[r2SCAN] YZrCu2Ga2 (space group P-6m2): shortest Cu–Ga bond length = 2.46 angstrom, shortest Zr–Cu bond length = 2.82 angstrom, shortest Y–Ga bond length = 3.09 angstrom
[r2SCAN] La5Al2As (space group I4/mcm): minimum Al–Al interatomic distance = 2.89 angstrom, minimum La–La interatomic distance = 3.10 angstrom, shortest La–As bond length = 3.20 angstrom
[r2SCAN] AgOF (space group P-1): minimum O–O interatomic distance = 1.24 angstrom, shortest Ag–O bond length = 2.32 angstrom, shortest Ag–F bond length = 2.37 angstrom
[r2SCAN] LiSrB9O15 (space group R3c): shortest B–O bond length = 1.35 angstrom, shortest Li–O bond length = 1.98 angstrom, shortest Sr–O bond length = 2.71 angstrom
[r2SCAN] SrMg9Ag2 (space group I41/amd): shortest Mg–Ag bond length = 2.88 angstrom, shortest Sr–Mg bond length = 3.74 angstrom
[r2SCAN] La2RuIr3Si4 (space group P-4m2): shortest Ir–Si bond length = 2.43 angstrom, shortest Ru–Si bond length = 2.43 angstrom, shortest La–Si bond length = 3.22 angstrom
[r2SCAN+U] Ba2Mn(OH)6 (space group P21/c): shortest O–H bond length = 0.97 angstrom, shortest Mn–O bond length = 2.13 angstrom, shortest Ba–O bond length = 2.69 angstrom
[r2SCAN] Zr2ZnSi2 (space group C2/m): minimum Si–Si interatomic distance = 2.39 angstrom, shortest Zn–Si bond length = 2.41 angstrom, shortest Zr–Si bond length = 2.75 angstrom
[r2SCAN] CaLa2SnO6 (space group R3): shortest Sn–O bond length = 2.06 angstrom, shortest Ca–O bond length = 2.27 angstrom, shortest La–O bond length = 2.35 angstrom
[r2SCAN] Fe3Al2Si4 (space group Cmcm): shortest Fe–Si bond length = 2.26 angstrom, shortest Fe–Al bond length = 2.52 angstrom
[r2SCAN+rVV10] Na2TlLaI6 (space group R3): shortest Na–I bond length = 3.15 angstrom, shortest La–I bond length = 3.17 angstrom, shortest Tl–I bond length = 3.39 angstrom
[r2SCAN] CoNi5 (space group P-6m2): minimum Co–Co interatomic distance = 2.46 angstrom, minimum Ni–Ni interatomic distance = 2.46 angstrom